Experimentally, AgAsSe2 (phase not stated) has a formation enthalpy of -54.4 kJ/mol, or -0.141 eV/atom (298 K, EMF). We ran r2SCAN0 on AgAsSe₂ [R3̄m] and found that its E_form is -0.07 eV atom⁻¹.